Simulation summary

When monoclinic Sc4Cu3Au2 (C2/m, no. 12) is calculated with r²SCAN, the average volume per atom is 18 Å³ per atom. We ran r²SCAN on trigonal HgAsO3 (P-31m, no. 162) and found that its centroid of the Hg-projected phonon DOS is 71 cm⁻¹, its centroid of the As-projected phonon DOS is 314 cm⁻¹ and its centroid of the O-projected phonon DOS is 501 cm⁻¹. When orthorhombic Ba5P4 (Cmce, no. 64) (+3% equibiaxial strain in (001)) is calculated with r²SCAN (remark: without LO-TO splitting), the highest Γ-point phonon frequency is 362 cm⁻¹. We ran r²SCAN on cubic ZrIrPdSn (F-43m, no. 216) and found that its imaginary part of the interband dielectric function at 3 eV is 17 and its imaginary part of the interband dielectric function at 5 eV is 13. We ran r²SCAN on tetragonal Zn2MnWN4 (I-42m, no. 121) and found that its average volume per atom is 12 Å³ per atom. When triclinic PZT 75/25 (P1, no. 1) is calculated with r²SCAN, the Kurtz–Perry effective second-harmonic generation coefficient dKP is 5.81 pm/V, the largest nonlinear optical coefficient d with fundamental and second harmonic polarised in the same direction is 10.0 pm/V and the Miller's ratio is 0.053 pm/V. When Fe72Co17P11 glass is calculated with r²SCAN (remark: a learned potential made the glass; some cells are partly ordered), the mass per unit volume is 7.52 g/cm^3. When orthorhombic Ta4VNi (Amm2, no. 38) is calculated with r²SCAN-L, the calculated energy gap is 0.0 eV. We ran r²SCAN on Ni4GaGe3 (Cm) and found that its heat of formation is -0.3 eV per atom. When rhombohedral Cd5ZnSSe5 (R3, no. 146) (-0.5% equibiaxial strain in (0001)) is calculated with PET-OMAD-S (machine-learned potential), the average volume per atom is 26 Å³ per atom. We ran r²SCAN+DMFT at 300 K with a fixed double counting on VRu3Si2 (Cmcm) (double counting: fixed, bands: r2scan, kelvin: 300) and found that its smaller of the magnetic-ion shares of the valence and conduction band edge states in DMFT, taken as 0 when no gap exists or a wide band sets it is 0.00 %. When Ti8Ge16O47Se (P1) is calculated with HSE, the heat of formation is -2.1 eV per atom. We ran r²SCAN shifted to the HSE06 gap on monoclinic LiAg5F8 (C2, no. 5) and found that its calculated optical absorption onset relative to Eg is 0.12 eV, its direct-transition absorption onset at α = 10 × 10⁴ cm⁻¹ is 1.56 eV, its direct optical absorption coefficient α at λ = 589 nm is 44 per μm and its maximum theoretical PV efficiency for a 0.5-micrometer-thick absorber (direct absorption only) is 28.3 %. We ran r²SCAN on monoclinic Hf2ZrNi3PdAs4 (Pm, no. 6) and found that its closest Ni–As contact distance is 2.34 Å, its closest Pd–As contact distance is 2.50 Å, its closest Zr–As contact distance is 2.61 Å and its closest Hf–As contact distance is 2.72 Å. When the point defect Ag_{i} in tetragonal Ag2CdO4 (I41/a, no. 88) is calculated with r²SCAN with HSE06 band edges (remark: further charges may be stable), the Franck–Condon shift for electron capture at charge +2 is 0.20 eV, the mean phonon energy ħω for electron capture at q = +2 is 34 meV and the emission linewidth at 300 K for electron capture by the +2 charge state is 0.26 eV. We ran r²SCAN on Ru-99 Mossbauer data on hexagonal Ca2RuGa3 (P63/mmc, no. 194) and found that its isomer shift at Ru nuclei with respect to a metallic Ru absorber is -0.35 mm/s, its ruthenium nuclear quadrupole coupling e²Qq is -0.36 mm/s, its principal component of the electric field gradient at the ruthenium site is -4.67 ×10²¹ V/m² and its (Vxx − Vyy)/Vzz at the Ru site is 0.00. We ran r²SCAN on cubic Mg2PdAg (Fm-3m, no. 225) and found that its imaginary part of the interband dielectric function at 0.5 eV is 36, its imaginary part of the interband dielectric function at 0.75 eV is 21, its imaginary part of the interband dielectric function at 1 eV is 6.9, its imaginary part of the interband dielectric function at 1.25 eV is 3.5, its imaginary part of the interband dielectric function at 1.5 eV is 2.0 and its imaginary part of the interband dielectric function at 2 eV is 2.1. We ran r²SCAN on tetragonal NaOsO4 (I41/a, no. 88) and found that its in-plane electron effective mass m*ab is 3.2 m₀ and its me* along c is 6.8 m₀. When CuScTe2 (P3m1) is calculated with r²SCAN+rVV10 shifted to the HSE06 gap, the static refractive index n(0) is 3.46, the electronic contribution to the dielectric constant is 12.0, the n(589 nm) is 4.26, the optical anisotropy Δn in the long-wavelength limit is 0.035, the Δn(589 nm) is 0.012 and the direct-transition absorption onset at α = 1 × 10⁴ cm⁻¹ is 1.48 eV. We ran r²SCAN on amorphous Si0.7Lu0.3O1.85 on 4H-SiC (remark: a learned potential made the glass) and found that its dielectric film density is 4.158 g/cm^3 and its optical dielectric constant of the insulator is 2.543. When rhombohedral Ca3Rh2 (R-3, no. 148) is calculated with r²SCAN, the heat of formation is -0.3 eV per atom. We ran r²SCAN on Fr2LiPd3F12 (R-3m) and found that its closest Pd–F contact distance is 1.92 Å, its closest Li–F contact distance is 2.02 Å and its closest Fr–F contact distance is 3.20 Å. When monoclinic Na3ScSb2Se6 (C2/m, no. 12) is calculated with r²SCAN+rVV10, the number of 3d electrons per scandium atom in filled states is 1.6, the number of 5s electrons per antimony atom in filled states is 1.9, the occupied Sb 5s band centre relative to the VBM is -8.22 eV, the number of 5p electrons per antimony atom in filled states is 2.4, the number of 4p electrons per selenium atom in filled states is 4.8 and the occupied Se 4p band centre relative to the VBM is -2.59 eV. When a trigonal Pr2O3 (0001)/hexagonal MoTe2 (0001) stack is calculated with r²SCAN+rVV10 with HSE06 band edges (remark: 4f levels left out), the valence-band offset (Pr2O3 minus MoTe2) is -1.16 eV and the conduction-band offset (Pr2O3 minus MoTe2) is 2.83 eV.